PET-OMAD-S+D3(BJ) (machine-learned potential) run on SrAg2Te2 (space group I4/mmm) finished: unit-cell volume = 250.5 Å³, number of formula units Z = 2
DFT (r2SCAN) run on hexagonal lithium telluride (Li2Te) (space group P63/mmc, no. 194) finished: unit-cell volume = 126.0 Å³, number of atoms in the cell = 6
DFT-PBE run on hexagonal lutetium (Lu) (space group P63/mmc, no. 194) finished: unit-cell volume (2 atoms) = 58.34 Å³
hybrid DFT (HSE06) run on LaGdLu2Co4Si4 (space group Imm2) (remark: doubtful: it relaxed to a cell whose proportions differ from the given one's by over 8%) finished: unit-cell volume = 429.6 Å³, number of formula units Z = 2, volume per atom = 17.90 Å³
MACE-MPA-0 (machine-learned potential) run on orthorhombic ordered Cd0.5Zn0.5O (space group Pmmn, no. 59) finished: unit-cell volume (8 atoms) = 95.02 Å³, volume per atom = 11.88 Å³
r2SCAN+SOC run on Cu2AgZn (space group P4mm) finished: unit-cell volume = 53.80 Å³, number of formula units Z = 1
DFT-PBE run on monoclinic Ca3 Ga2 N4 (space group C2/c, no. 15) finished: unit-cell volume (Z = 4) = 505.2 Å³
DFT-PBEsol run on tetragonal S4 Sn1 Ti1 (space group I-4, no. 82) finished: unit-cell volume = 303.2 Å³, number of formula units Z = 2
DFT (r2SCAN) run on hexagonal Au3 Zn1 (space group P63/mmc, no. 194) finished: unit-cell volume (Z = 2) = 133.0 Å³
DFT (r2SCAN) run on tetragonal Ag4 Au1 Zn4 (space group I4/mmm, no. 139) finished: unit-cell volume (18 atoms) = 283.7 Å³, volume per atom = 15.76 Å³
PBE+U run on rhombohedral Co1 F6 Sr1 (space group R-3m, no. 166) finished: unit-cell volume (hexagonal axes, 24 atoms) = 310.3 Å³
DFT (r2SCAN) run on trigonal C5 Si3 Ti1 W1 (space group P3m1, no. 156) finished: unit-cell volume (10 atoms) = 114.3 Å³, volume per atom = 11.43 Å³
DFT-PBEsol run on tetragonal divanadium nitride (V2N) (space group I41/amd, no. 141) finished: unit-cell volume = 126.1 Å³, number of formula units Z = 4
DFT (r2SCAN) run on Rb2Po2O5 (space group Ima2) finished: unit-cell volume = 746.3 Å³, number of formula units Z = 4
r2SCAN+U run on RaPuO4(OH)·H2O (space group P-1) finished: unit-cell volume (Z = 2) = 297.7 Å³
r2SCAN+rVV10 run on Rb2TcCl6 (space group Fm-3m) finished: unit-cell volume (36 atoms) = 960.5 Å³
DFT-PBEsol run on orthorhombic Co4 Ir2 Mo1 Nb1 (space group Cmmm, no. 65) finished: unit-cell volume (16 atoms) = 198.8 Å³
AM05 run on monoclinic Br2 Ca1 H4 S2 (space group C2/m, no. 12) finished: unit-cell volume = 419.5 Å³, number of formula units Z = 2, volume per atom = 23.31 Å³
r2SCAN+U run on tetragonal Mo4 Na1 O12 (space group I-42m, no. 121) finished: unit-cell volume (34 atoms) = 435.2 Å³, volume per atom = 12.80 Å³
DFT (r2SCAN) run on Sm2O2(CN2) (space group P-3m1) finished: unit-cell volume = 104.9 Å³, number of atoms in the cell = 7
r2SCAN+rVV10 run on triclinic Nb1 Se5 Ti1 (space group P-1, no. 2) finished: unit-cell volume (Z = 2) = 312.5 Å³
DFT-PBEsol run on monoclinic ordered Si0.5Ge0.375Sn0.125 (space group Pm, no. 6) finished: unit-cell volume = 180.1 Å³, number of atoms in the cell = 8, volume per atom = 22.51 Å³
revPBE run on ZnF2 (space group Pbcn) finished: unit-cell volume = 148.9 Å³, number of atoms in the cell = 12, volume per atom = 12.41 Å³
SevenNet-0 (machine-learned potential) run on ScNi4In (space group F-43m) finished: unit-cell volume (Z = 4) = 328.1 Å³
SevenNet-l3i5 (machine-learned potential) run on WNi3 (space group P63/mmc) finished: unit-cell volume (Z = 2) = 95.49 Å³
DFT (r2SCAN) run on trigonal Ag4 Au5 Bi1 (space group P3m1, no. 156) finished: unit-cell volume (Z = 1) = 210.9 Å³
DFT (r2SCAN) run on monoclinic K2 Mg1 Se4 Zn2 (space group C2/m, no. 12) finished: unit-cell volume (Z = 2) = 452.8 Å³
revPBE+D3 run on KZn4(BO3)3 (space group P2/c) finished: unit-cell volume (34 atoms) = 434.2 Å³, volume per atom = 12.77 Å³
DFT (LDA) run on MgRuIn (space group Pmmm) finished: unit-cell volume = 58.38 Å³, number of atoms in the cell = 3, volume per atom = 19.46 Å³
PET-MAD-S 1.6 (machine-learned potential) run on monoclinic Bi2 Sb1 Sc6 Te3 (space group C2/m, no. 12) finished: unit-cell volume (Z = 2) = 626.6 Å³
DFT-PBEsol run on tetragonal Sn1 V7 (space group I4/mmm, no. 139) finished: unit-cell volume (16 atoms) = 222.3 Å³
r2SCAN+rVV10 run on orthorhombic Ce1 Ga1 Ni2 (space group Pnma, no. 62) finished: unit-cell volume (Z = 4) = 257.6 Å³